Compound, Symmetry, Theory, Result
Ba3ZrTi2O9, "Amm2, No. 38", r²SCAN, average volume per atom 13.5 Å3/atom
VFe14Al, "Cmmm, No. 65", r2SCAN + SOC, orbital contribution to the V magnetic moment with spins oriented along the c axis -0.025 μB; orbital contribution to the V magnetic moment with spins oriented along the a axis -0.026 μB